Calculated properties

CuSr2S2O in Immm, #71 by MACE-MPA-0 (machine-learned potential) → unit cell volume 248.1 Å³, number of atoms in the cell 12, volume per atom 20.67 Å³
ZnPd2IrSc4 in R-3m, #166 by DFT-r2SCAN → cell volume (hexagonal axes, 24 atoms) 424.8 Å³, volume per atom 17.70 Å³
Mg6SiGe2 in Immm, #71 by PET-OMAD-S (machine-learned potential) → cell volume V (18 atoms) 383.4 Å³
L12 FeNi3 in Pm-3m by r2SCAN0 → unit cell volume 44.48 Å³, number of formula units Z 1, volume per atom 11.12 Å³